{"formula": "Na3Cd2SbS6", "sg": "C2/m", "xc": "DFT-r2SCAN", "energy above hull [meV/atom]": 15, "cohesive energy [eV/atom]": 3.02, "density [g/cm³]": 3.97, "formation energy with spin-orbit coupling [eV/atom]": -0.879}
{"formula": "silver aluminum gallium oxide (Ag3AlGa2O6)", "sg": "#12", "xc": "DFT (LDA)", "formation energy [eV/atom]": -1.8}
{"formula": "Y6C2NTe3", "sg": "#12", "xc": "DFT-r2SCAN", "electrons per atom (filled shells, Te 5s)": 1.6, "band centre from the Fermi level (filled shells, Te 5s) [eV]": -11.94, "electrons per atom (filled shells, Te 5p)": 4.5, "band centre from the Fermi level (filled shells, Te 5p) [eV]": -3.52}
{"formula": "Fd-3m Ge(110) on F-43m CdS(110)", "xc": "r2SCAN+rVV10 with HSE06 band edges", "valence offset (film less substrate) [eV]": 1.82, "measured": "the interface of Ge with CdS: valence band offset = 1.75 eV (Ge's edge is the higher)"}
{"formula": "CaBi2O6", "sg": "P42/mnm", "xc": "DFT-r2SCAN", "calculated band gap [eV]": 0.1}
{"formula": "cubic TiPtGe(110)/cubic HfO2(110)", "xc": "r2SCAN+rVV10", "work of separation [J/m²]": 2.18, "shortest distance across [Å]": 1.77, "interface dipole [eV]": 1.49}
{"formula": "orthorhombic Nb3B4(001)/cubic GaP(110)", "xc": "r2SCAN+rVV10", "remark": "this method failed a lab check: work of separation", "work of separation [J/m²]": 3.02}
{"formula": "Rb3Ho2YS6", "sg": "C2/m", "xc": "r2SCAN+rVV10", "electrons per atom (filled shells, Rb 4p)": 6.0, "band centre from the valence band top (filled shells, Rb 4p) [eV]": -10.15, "electrons per atom (filled shells, Ho 5d)": 1.8, "electrons per atom (filled shells, Y 4d)": 1.7, "electrons per atom (filled shells, S 3p)": 4.9, "band centre from the valence band top (filled shells, S 3p) [eV]": -1.44}